Calculated properties

V2Pd9In (P4/mmm, no. 123) by r2SCAN meta-GGA -> largest sphere-integrated spin magnetic moment 1.67 μ_B
cubic double perovskite La2CoFeO6 by r2SCAN+U -> largest sphere-integrated spin magnetic moment 3.89 μ_B
CrMoO3 (R-3, no. 148) by r2SCAN+U -> largest sphere-integrated spin magnetic moment 2.42 μ_B
Cs4CdNi3F12 (R-3m) by r2SCAN+U -> largest sphere-integrated spin magnetic moment 1.75 μ_B
FeNiGe (P63/mmc) by r2SCAN meta-GGA -> largest sphere-integrated spin magnetic moment 2.79 μ_B, E(best non-AM order) − E(best AM order) -386 meV per magnetic atom
Sr3RhO6 (C2/m, no. 12) by r2SCAN meta-GGA -> largest sphere-integrated spin magnetic moment 1.30 μ_B
Y5FeAu2 (Pbam, no. 55) by r2SCAN meta-GGA -> largest sphere-integrated spin magnetic moment 1.29 μ_B, E(best non-AM order) − E(best AM order) -3.1 meV per magnetic atom
MnIBr (P21/c) by r2SCAN+U+rVV10 -> largest sphere-integrated spin magnetic moment 4.56 μ_B, E(best non-AM order) − E(best AM order) -2.7 meV per magnetic atom